- La4NiSb5 in P1: r2SCAN+rVV10 largest atom-resolved magnetic moment 0.60 Bohr magnetons, magnetization 0.00 T, magnitude of the spin polarization at the Fermi level 0.00 %, E(lowest non-FM order) − E(FM) -6 meV per magnetic atom
- Ag2CoAl3 in P4/mmm, on the lattice of Ir2CoAl3: PBEsol+DMFT largest long-lived d-shell local moment in the paramagnetic state 0.264 Bohr magnetons, largest instantaneous d-shell magnetic moment 1.298 Bohr magnetons, quasiparticle mass enhancement 1.362
- Zn3In2Te6 in R3: r2SCAN and r2SCAN+rVV10 static dielectric constant 11.4
- C16H8F4I2N4 in P-1: r2SCAN+rVV10 bulk modulus B0 16 GPa
- Sn(SeO3)2 in R3: r2SCAN+rVV10 mean atoms-in-molecules (AIM) basin volume for Sn 9.9 Å3, mean atoms-in-molecules (AIM) basin volume for Se 15.6 Å3, mean atoms-in-molecules (AIM) basin volume for O 14.7 Å3
- Mn2PuSe4 in Cmcm: r2SCAN calculated width of the forbidden gap in the insulating spin sub-band 1.04 eV
- Ac2O3 in P-3m1, at 300 K: r2SCAN intragranular κ_lat along the a axis (grain size 100 nm) 3.0 W/mK, single-grain lattice thermal conductivity κl (b axis, 100 nm grain) 3.0 W/mK, c-axis lattice thermal conductivity of a single 100 nm grain 2.6 W/mK
- BaAg2GeSe2S2 in C2: r2SCAN+rVV10 E_hull 4 meV per atom, cohesive energy 3.91 eV per atom, D_calc 5.42 g cm⁻³
- BaAu3Cd2 in Pnma: r2SCAN D_calc 10.59 g cm⁻³, energy relative to competing phases 6 meV per atom, cohesive energy 2.93 eV per atom, DOS at the Fermi level 0.35 per eV per atom
- K6ZnP5 in Pmmn: r2SCAN+rVV10 Fermi-level DOS projected onto Zn 3d orbitals (per eV per Zn atom) 0.003, Fermi-level DOS projected onto P 3p orbitals (per eV per P atom) 0.27
- Mo2O5 in Pmmn: r2SCAN+U+rVV10 upper limit of the phonon spectrum 1043 cm^-1, frequency of the highest longitudinal optical (LO) mode at the Γ point 1029 cm^-1, average phonon frequency 399 cm^-1, first-moment Debye temperature 765 K, largest phonon DOS gap 47 cm^-1, zero-point vibrational energy (ZPVE) 74.1 meV per atom
- Mg4Sb2O9 in P-3c1, native magnesium interstitial: HSE06 (remark: further charges may be stable) E(2+/1+) - E_VBM 4.20 eV, E_CBM - E(2+/1+) 0.63 eV
- monoclinic AlNbO4 in C2/m, free holes: r2SCAN + spin-orbit coupling (remark: The holes are so heavy that they may hop rather than move in bands, which the calculation assumes) Seebeck coefficient (1e+18 cm⁻³ doping, 300 K) 775 uV/K, Seebeck coefficient (1e+19 cm⁻³ doping, 300 K) 577 uV/K, Seebeck coefficient (1e+20 cm⁻³ doping, 300 K) 380 uV/K, Seebeck coefficient (1e+21 cm⁻³ doping, 300 K) 193 uV/K
- Pd2Cl5F3 in Cm, -3.6% biaxial strain in the (001) plane, other dimensions held: CHGNet 0.3.0 (machine-learned potential) min. optical phonon freq. at Γ (imag. as negative) -40.20 cm^-1
- Ni3In2Bi in P6/mmm: r2SCAN D_calc 9.650 g cm⁻³, average nearest-neighbor distance ⟨dNN⟩ 2.653 Å, a-axis length 5.300 Å, cell length c 4.348 Å, mean distance d_avg of the 6 nearest atoms from the Bi site 2.650 Å
- Mg2CoSn in P63/mmc, +2% uniaxial strain along [11-20], other dimensions held: r2SCAN+rVV10 DOS within ~0.2 eV of EF 0.582 states/eV per atom, E_strain 3.960 meV per atom, axial stress under uniaxial loading (tensile positive) 3.236 GPa
- W0.875Mo0.125O3 in P21/c, substitutionally disordered alloy: r2SCAN E_mix 1.2 meV per atom, regular-solution coefficient of the mixing energy 0.046 eV per shared site, D_calc 6.84 g cm⁻³, excess volume relative to Vegard's law -0.1 %
- Rb5CdF8 in I-4: HSE06 calculated Eg 0.00 eV
- Ge3Si2C in P3m1, at 8 GPa: WC DOS within ~0.4 eV of EF 0.137 states/eV per atom
- LaS(100) deposited on ScN(100): r2SCAN+rVV10 shortest distance across the interface 2.77 Å, interface dipole Δ -1.13 eV
- SrAl2B28 in P1: r2SCAN + spin-orbit coupling spin splitting of the valence band 0.00 meV, energy separation of the spin-split conduction bands 0.00 meV
- Ca2Pt2In in Immm: r2SCAN DOS at the Fermi level 0.43 per eV per atom
- CaOs2O6 in P-31m: HSE06, on the structure from r2SCAN, of the electrons alone, at long wavelengths birefringence δ 0.837, refraction index 2.410
- ordered Zr0.5Ti2.5S4 in Cmmm, +3% uniaxial strain along [001]: PBEsol average volume per atom 16.7 Å3/atom
- NbB(010) deposited on MgO(100): r2SCAN+rVV10 (remark: this method failed a lab check: work of separation) W_sep 1.03 J/m^2
- YGeTaO6 in P312: r2SCAN average volume per atom 12.2 Å3/atom
- Sr2CuO3 in Immm: r2SCAN min. optical phonon freq. at Γ (imag. as negative) 119.8 cm^-1
- Ir(111)/BaF2(111) stack: r2SCAN+rVV10 interface distance d_int 2.29 Å
- Ba6IrAu2 in Pnnm, Mössbauer signal from 193Ir nuclei: r2SCAN Ir Mössbauer isomer shift with respect to iridium metal 3.16 mm/s
- Mg8LaSb6 in R-3, (11-20) surface, 8.1 Å film: HSE06 (remark: doubtful: it includes the strain energy of another functional's geometry) surface energy 0.70 J/m^2
- Ca2GaGeP in P21/m: r2SCAN+rVV10 shifted to the HSE06 gap refractive index nb at 589 nm 3.49, refractive index at 589 nm normal to the ab plane 3.65, RI at 589 nm (along a) 4.42
- KVTeO5 in P21/c: r2SCAN E_hull 0.0 meV per atom, cohesive energy 4.75 eV per atom, D_calc 4.01 g cm⁻³, formation enthalpy with spin-orbit coupling -1.997 eV per atom